DFT results

Task: estimate the PBEsol result for AgC2N3 [Pnma, No. 62] (under an applied pressure of 4 GPa).
Answer: electron effective mass 0.63 m_e